Crystal; Symmetry; Functional; Refractive index n_b at 589 nm; n (λ = 589 nm, E at 23° to c); Real part of the refractive index at 589 nm with the electric field 24° off the a axis
KO8S2Sb; #14; r2SCAN shifted to the HSE06 gap; 1.68; 1.71; 1.75